First-principles data

Q: What does r2SCAN+U and HSE06 give for MnSe$_2$O$_5$ (C2/c)?
A: The static dielectric constant is 10.

Q: What does r2SCAN give for MgScGaO$_4$ (Imma)?
A: The static dielectric constant is 12.

Task: estimate the r2SCAN and r2SCAN+rVV10 result for AcBr3 (P63/m).
Answer: static dielectric constant 8

Task: estimate the PBEsol result for RbCuO (I4/mmm) (remark: doubtful).
Answer: static dielectric constant 7

Task: estimate the r2SCAN result for 10H-ZnS (P6$_3$mc) (-2.4% biaxial strain in the (0001) plane).
Answer: static dielectric constant 8
Experimentally, unstrained ZnS (sphalerite, F-43m) has a static permittivity of 8.3 (at 10^12 Hz).

Task: estimate the PBE0 result for Ca$_2$SnO$_4$ (Pbam).
Answer: static dielectric constant 12

Q: What does r2SCAN give for Sr$_2$B$_5$O$_9$(OH)·H$_2$O (P1)?
A: The static dielectric constant is 8.

Q: What does LDA give for Li$_3$PS$_4$ (I$\bar{4}$2m)?
A: The static dielectric constant is 7.

Q: What does r2SCAN+U+rVV10 and HSE06 give for Tl$_2$Ni(H$_2$P$_2$O$_7$)$_2$·2H$_2$O (P$\bar{1}$)?
A: The static dielectric constant is 8.

Task: estimate the r2SCAN result for LiSrAlF$_6$ (LiSAF).
Answer: static dielectric constant 7